Simulation summary

Cu₂PdF₈ (space group C2/m) by r²SCAN+U+rVV10 → total magnetic moment 0.00 μB per formula unit
CrCoIr₂ (space group Pmm2) by r²SCAN (remark: the magnetic order is undecided) → magnetic moment 0.3 μB per formula unit
Heusler FeCo₂In (space group Fm-3m) by r²SCAN → net moment per formula unit 5.48 μB
K₃Fe₂F₇ (space group I4/mmm) by PBE+U → magnetic moment per formula unit 0.00 μB